Calculated properties

Task: estimate the PBEsol result for Ga5Al3NSb7 (space group Pmm2).
Answer: unit cell volume (Z = 1) 412.5 Å³